We ran r2SCAN+U on monoclinic Tl₂GaPuBr₆ [P2₁/c] and found that its number of 6d electrons per plutonium atom in filled states is 1.9, its number of 5f electrons per plutonium atom in filled states is 5.3, its band center ε_5f − E_VBM of occupied Pu states is -0.83 eV, its number of 4p electrons per bromine atom in filled states is 5.3 and its band center ε_4p − E_VBM of occupied Br states is -2.25 eV. When cubic Sr₇CaTi₈O₂₄ [Pm-3m] is calculated with r2SCAN, the number of 3d electrons per titanium atom in filled states is 2.0, the band center ε_3d − E_VBM of occupied Ti states is -3.44 eV, the number of 2p electrons per oxygen atom in filled states is 5.1 and the band center ε_2p − E_VBM of occupied O states is -2.33 eV. We ran r2SCAN on Mg2Pd5SnSi2 [P4/mbm] and found that its number of 4d electrons per palladium atom in filled states is 9.4, its centre of gravity of the occupied Pd 4d states with respect to the Fermi energy is -3.85 eV, its number of 5s electrons per tin atom in filled states is 1.4, its centre of gravity of the occupied Sn 5s states with respect to the Fermi energy is -8.19 eV, its number of 5p electrons per tin atom in filled states is 2.9 and its centre of gravity of the occupied Sn 5p states with respect to the Fermi energy is -3.59 eV. When monoclinic BaAgBSe₃ [C2/m] is calculated with r2SCAN+rVV10, the number of 4d electrons per silver atom in filled states is 9.8, the band center ε_4d − E_VBM of occupied Ag states is -3.97 eV, the number of 5p electrons per barium atom in filled states is 6.0, the band center ε_5p − E_VBM of occupied Ba states is -12.87 eV, the number of 2p electrons per boron atom in filled states is 2.3 and the number of 4p electrons per selenium atom in filled states is 4.7. We ran r2SCAN on tetragonal LaZrTiIr₂ [I-4m2] and found that its number of 5d electrons per lanthanum atom in filled states is 2.2, its centre of gravity of the occupied La 5d states with respect to the Fermi energy is -2.23 eV, its number of 4f electrons per lanthanum atom in filled states is 0.2, its centre of gravity of the occupied La 4f states with respect to the Fermi energy is -1.98 eV, its number of 4d electrons per zirconium atom in filled states is 3.1 and its centre of gravity of the occupied Zr 4d states with respect to the Fermi energy is -2.53 eV. We ran r2SCAN+rVV10 on rhombohedral Rb₃K₂AuSb₂ [R-3m] and found that its number of 4p electrons per rubidium atom in filled states is 6.0, its band center ε_4p − E_VBM of occupied Rb states is -12.46 eV, its number of 3p electrons per potassium atom in filled states is 6.0, its band center ε_3p − E_VBM of occupied K states is -14.79 eV, its number of 5d electrons per gold atom in filled states is 9.8 and its band center ε_5d − E_VBM of occupied Au states is -3.77 eV. When triclinic BaIn(BF₄)F₂ [P1] is calculated with r2SCAN, the number of 5p electrons per barium atom in filled states is 5.9, the band center ε_5p − E_VBM of occupied Ba states is -11.49 eV, the number of 5s electrons per indium atom in filled states is 1.8, the band center ε_5s − E_VBM of occupied In states is -1.18 eV, the number of 5p electrons per indium atom in filled states is 0.5 and the band center ε_5p − E_VBM of occupied In states is -3.00 eV. We ran r2SCAN on cubic Nb₆PdPt [Pm-3] and found that its number of 4d electrons per niobium atom in filled states is 4.2, its centre of gravity of the occupied Nb 4d states with respect to the Fermi energy is -2.27 eV, its number of 4d electrons per palladium atom in filled states is 9.0, its centre of gravity of the occupied Pd 4d states with respect to the Fermi energy is -3.99 eV, its number of 5d electrons per platinum atom in filled states is 8.7 and its centre of gravity of the occupied Pt 5d states with respect to the Fermi energy is -4.45 eV. When SnBi [Imm2] is calculated with r2SCAN+rVV10, the number of 5s electrons per tin atom in filled states is 1.7, the centre of gravity of the occupied Sn 5s states with respect to the Fermi energy is -6.74 eV, the number of 5p electrons per tin atom in filled states is 2.3, the centre of gravity of the occupied Sn 5p states with respect to the Fermi energy is -2.94 eV, the number of 6s electrons per bismuth atom in filled states is 1.8 and the centre of gravity of the occupied Bi 6s states with respect to the Fermi energy is -10.89 eV. When V3W13 [Amm2] is calculated with r2SCAN, the number of 3d electrons per vanadium atom in filled states is 3.9, the centre of gravity of the occupied V 3d states with respect to the Fermi energy is -1.81 eV, the number of 5d electrons per tungsten atom in filled states is 5.0 and the centre of gravity of the occupied W 5d states with respect to the Fermi energy is -2.89 eV. When orthorhombic NbVMo₁₄ [Cmmm] is calculated with r2SCAN, the number of 4d electrons per niobium atom in filled states is 4.2, the centre of gravity of the occupied Nb 4d states with respect to the Fermi energy is -2.62 eV, the number of 3d electrons per vanadium atom in filled states is 3.8, the centre of gravity of the occupied V 3d states with respect to the Fermi energy is -1.85 eV, the number of 4d electrons per molybdenum atom in filled states is 5.2 and the centre of gravity of the occupied Mo 4d states with respect to the Fermi energy is -2.82 eV. When cubic Ba₂NiPtO₆ [Fm-3m] is calculated with r2SCAN+U, the number of 2p electrons per oxygen atom in filled states is 5.1 and the centre of gravity of the occupied O 2p states with respect to the Fermi energy is -2.64 eV. When tetragonal Rb₂CuBrF₆ [I4/mmm] is calculated with r2SCAN, the number of 2p electrons per fluorine atom in filled states is 5.6 and the band center ε_2p − E_VBM of occupied F states is -3.22 eV. When tetragonal ScTi₂Ga₂ [P4/mbm] is calculated with r2SCAN, the number of 3d electrons per scandium atom in filled states is 1.8, the centre of gravity of the occupied Sc 3d states with respect to the Fermi energy is -1.20 eV, the number of 3d electrons per titanium atom in filled states is 2.9, the centre of gravity of the occupied Ti 3d states with respect to the Fermi energy is -1.18 eV, the number of 4s electrons per gallium atom in filled states is 1.2 and the centre of gravity of the occupied Ga 4s states with respect to the Fermi energy is -6.63 eV. When monoclinic Sr₃Pt₃Ga₈ [C2/m] is calculated with r2SCAN, the number of 5d electrons per platinum atom in filled states is 9.0, the centre of gravity of the occupied Pt 5d states with respect to the Fermi energy is -3.54 eV, the number of 4s electrons per gallium atom in filled states is 1.2, the centre of gravity of the occupied Ga 4s states with respect to the Fermi energy is -6.39 eV, the number of 4p electrons per gallium atom in filled states is 2.2 and the centre of gravity of the occupied Ga 4p states with respect to the Fermi energy is -3.16 eV. When monoclinic Y₂RhGeSi [C2/m] is calculated with r2SCAN, the number of 4p electrons per germanium atom in filled states is 3.0, the centre of gravity of the occupied Ge 4p states with respect to the Fermi energy is -2.57 eV, the number of 3p electrons per silicon atom in filled states is 2.8 and the centre of gravity of the occupied Si 3p states with respect to the Fermi energy is -3.38 eV. When orthorhombic Sc₂PuS₄ [Cmcm] is calculated with r2SCAN, the number of 3d electrons per scandium atom in filled states is 1.7, the number of 6d electrons per plutonium atom in filled states is 1.9, the number of 5f electrons per plutonium atom in filled states is 5.5, the centre of gravity of the occupied Pu 5f states with respect to the Fermi energy is -0.77 eV, the number of 3p electrons per sulfur atom in filled states is 4.7 and the centre of gravity of the occupied S 3p states with respect to the Fermi energy is -4.28 eV. When monoclinic ordered Ta₀.₃Nb₀.₇ [C2/m] is calculated with r2SCAN, the number of 5d electrons per tantalum atom in filled states is 3.9, the centre of gravity of the occupied Ta 5d states with respect to the Fermi energy is -1.66 eV, the number of 4d electrons per niobium atom in filled states is 4.3 and the centre of gravity of the occupied Nb 4d states with respect to the Fermi energy is -1.66 eV. We ran r2SCAN+rVV10 on triclinic CsAg₂TcCl₈ [P-1] and found that its number of 5p electrons per cesium atom in filled states is 6.0, its band center ε_5p − E_VBM of occupied Cs states is -6.92 eV, its number of 4d electrons per silver atom in filled states is 9.7, its band center ε_4d − E_VBM of occupied Ag states is -2.83 eV, its number of 4d electrons per technetium atom in filled states is 5.1 and its band center ε_4d − E_VBM of occupied Tc states is -3.45 eV. We ran r2SCAN+rVV10 on monoclinic AgTa₂Te₄ [Pm] and found that its number of 4d electrons per silver atom in filled states is 9.9, its centre of gravity of the occupied Ag 4d states with respect to the Fermi energy is -4.31 eV, its number of 5d electrons per tantalum atom in filled states is 4.1, its centre of gravity of the occupied Ta 5d states with respect to the Fermi energy is -2.24 eV, its number of 5s electrons per tellurium atom in filled states is 1.8 and its centre of gravity of the occupied Te 5s states with respect to the Fermi energy is -11.47 eV. When C22H20N2O8 [P-1] is calculated with r2SCAN+rVV10, the number of 2p electrons per carbon atom in filled states is 2.6, the band center ε_2p − E_VBM of occupied C states is -5.47 eV, the number of 1s electrons per hydrogen atom in filled states is 0.6, the band center ε_1s − E_VBM of occupied H states is -6.87 eV, the number of 2p electrons per oxygen atom in filled states is 4.7 and the band center ε_2p − E_VBM of occupied O states is -4.52 eV. When monoclinic K₂Zr₃Cl₉ [C2/m] is calculated with r2SCAN+rVV10, the number of 3p electrons per potassium atom in filled states is 6.0, the band center ε_3p − E_VBM of occupied K states is -13.94 eV, the number of 4d electrons per zirconium atom in filled states is 2.7, the band center ε_4d − E_VBM of occupied Zr states is -3.03 eV, the number of 3p electrons per chlorine atom in filled states is 5.5 and the band center ε_3p − E_VBM of occupied Cl states is -4.44 eV. We ran r2SCAN on hexagonal ScMo₂ [P6₃/mmc] and found that its number of 3d electrons per scandium atom in filled states is 1.7, its centre of gravity of the occupied Sc 3d states with respect to the Fermi energy is -1.29 eV, its number of 4d electrons per molybdenum atom in filled states is 5.3 and its centre of gravity of the occupied Mo 4d states with respect to the Fermi energy is -2.01 eV. When tetragonal CaAu₂Si₂ [I4/mmm] is calculated with r2SCAN, the number of 5d electrons per gold atom in filled states is 9.6, the centre of gravity of the occupied Au 5d states with respect to the Fermi energy is -5.53 eV, the number of 3p electrons per silicon atom in filled states is 3.4 and the centre of gravity of the occupied Si 3p states with respect to the Fermi energy is -3.81 eV.